{"compound": "AlLaN₂", "space_group": "No. 122", "method": "r2SCAN+rVV10", "conventional cell volume [Å³]": 223.4, "number of formula units Z": 4}
{"compound": "Pb2HfRuO6", "space_group": "I4/m", "method": "DFT (PBEsol)", "conventional cell volume [Å³]": 258.0, "number of formula units Z": 2}
{"compound": "Ga₂IrSc", "space_group": "No. 63", "method": "DFT (PBEsol)", "conventional cell volume (Z = 4) [Å³]": 262.8}
{"compound": "RuKBr₆", "space_group": "No. 216", "method": "DFT (r2SCAN)", "conventional cell volume (32 atoms) [Å³]": 1106}
{"compound": "InSc₂YN₄", "space_group": "No. 12", "method": "SevenNet-0 (machine-learned potential)", "conventional cell volume (16 atoms) [Å³]": 202.8}
{"compound": "YZnSn", "space_group": "P63/mmc", "method": "r2SCAN+SOC", "conventional cell volume [Å³]": 277.6, "number of atoms in the cell": 12}
{"compound": "FeLaF₆", "space_group": "No. 225", "method": "hybrid DFT (HSE06)", "conventional cell volume (32 atoms) [Å³]": 621.2}
{"compound": "InLi₃Ru₈Nb₄", "space_group": "No. 221", "method": "DFT (r2SCAN)", "conventional cell volume (16 atoms) [Å³]": 233.7, "volume per atom [Å³]": 14.61}